DFT results

DFT (r2SCAN) gives Ni₂HoP₂ (space group I4/mmm, No. 139) a shear elastic modulus of 92.8 GPa, a tensile modulus of 234 GPa, a lateral contraction ratio ν of 0.26, a ρ of 8.32 g cm⁻³, a bulk modulus of 162 GPa and a universal anisotropic index of 0.30.

DFT (r2SCAN) gives Pt3AlO2 (space group P-3m1) a shear elastic modulus of 76 GPa and a tensile modulus of 206 GPa.

r2SCAN+U gives KNiGa₂(PO₄)₃·2H₂O (space group C2/c, No. 15) a shear elastic modulus of 34.9 GPa, a tensile modulus of 90.9 GPa, a lateral contraction ratio ν of 0.30, a ρ of 3.28 g cm⁻³, a bulk modulus of 76.3 GPa and a universal anisotropic index of 0.54. Experimentally, KNiGa2(PO4)3(H2O)2 (monoclinic) has a density of 3.286 g/cm³ (150 K, calculated from X-ray cell).

DFT (r2SCAN) predicts that Ti₂ScN₂ (space group C2/m, No. 12) has a shear elastic modulus of 115 GPa and a tensile modulus of 288 GPa.